Computed values

rev-vdW-DF2 run on alpha-samarium finished: volume of the unit cell (hexagonal axes, 9 atoms) = 292.3 Å³
DFT (PBEsol) run on Hf₃Zr₆Ti₃Fe₂Se₄ (P31m, no. 157) finished: volume of the unit cell = 320.5 Å³, number of formula units Z = 1
r²SCAN+D3(BJ)-ATM+SOC run on C₁₂H₁₂N₂Te₂ (P1̄, no. 2) finished: volume of the unit cell = 319.8 Å³, number of formula units Z = 1
hybrid DFT (HSE06) run on CdPbBr₆ (R3̄, no. 148) finished: volume of the unit cell (hexagonal axes, 24 atoms) = 764.7 Å³
PET-MAD-S 1.6 (machine-learned potential) run on Na₁₀LiCuAs₄ (P2/m, no. 10) finished: volume of the unit cell (16 atoms) = 366.5 Å³
DFT (r2SCAN) run on Ba₃LaTi₄O₁₂ (R32, no. 155) finished: volume of the unit cell (hexagonal axes, Z = 3) = 755.4 Å³
r²SCAN+U run on FeVO4 (P31c) finished: volume of the unit cell = 265.7 Å³, number of formula units Z = 2, volume per atom = 22.14 Å³
DFT (r2SCAN) run on ErGaO3 (Cmcm) finished: volume of the unit cell (Z = 4) = 211.4 Å³, volume per atom = 10.57 Å³
PBE+D3(BJ) run on LiZn₂ (P6/mmm, no. 191) finished: volume of the unit cell = 42.76 Å³, number of formula units Z = 1
DFT (r2SCAN) run on Ba₄Zn₃Ga₅ (P6̄m2, no. 187) finished: volume of the unit cell = 344.3 Å³, number of atoms in the cell = 12
r²SCAN+rVV10 run on NaInBr4 (I-4) finished: volume of the unit cell = 432.4 Å³, number of formula units Z = 2
MACE-MPA-0 (machine-learned potential) run on NbO2 (P-1) finished: volume of the unit cell (9 atoms) = 119.5 Å³, volume per atom = 13.27 Å³
DFT (r2SCAN) run on Ba2ZnTeF4 (Pm) finished: volume of the unit cell (24 atoms) = 516.5 Å³
rigid-ion Morse (force field) run on CaMg3Ge8O20 (Pm) finished: volume of the unit cell (32 atoms) = 338.0 Å³
DFT-LDA run on CoC₄N₂H₄Br₂ (Cmmm, no. 65) (remark: doubtful) finished: volume of the unit cell (26 atoms) = 285.1 Å³, volume per atom = 10.97 Å³
DFT (r2SCAN) run on Y₃Si₂O₆Cl₅ (C2/m, no. 12) finished: volume of the unit cell (Z = 4) = 1242 Å³
DFT (PBEsol) run on Co₄NiAl₃ (P4mm, no. 99) finished: volume of the unit cell (8 atoms) = 92.62 Å³, volume per atom = 11.58 Å³
N12 run on LuRbO₂ (R3̄m, no. 166) finished: volume of the unit cell (hexagonal axes) = 220.5 Å³, number of atoms in the cell = 12
PET-OMat-S+D3(BJ) (machine-learned potential) run on ε-InSe (P-6m2) finished: volume of the unit cell (Z = 4) = 234.3 Å³
r²SCANh run on ordered MgGeAs₁.₅P₀.₅ (C2, no. 5) finished: volume of the unit cell (16 atoms) = 380.6 Å³, volume per atom = 23.79 Å³
RPBE run on La₃Si₂ (P4/mbm, no. 127) finished: volume of the unit cell = 288.9 Å³, number of atoms in the cell = 10
DFT (PBEsol) run on CsNaTa2O6 (Amm2) finished: volume of the unit cell = 261.9 Å³, number of atoms in the cell = 20
r²SCAN+U run on ZnPt3O6 (Cmmm) finished: volume of the unit cell = 224.2 Å³, number of atoms in the cell = 20
DFT (PBEsol) run on YScB₂S₆ (R3̄, no. 148) finished: volume of the unit cell (hexagonal axes, 30 atoms) = 601.8 Å³, volume per atom = 20.06 Å³